Calculations on MoW [#227] with MS2 yield a formation energy per atom of -0.01 eV atom⁻¹.
With r²SCAN+rVV10, we obtain for Y6C3Te2 [#12] a formation energy per atom of -0.93 eV atom⁻¹.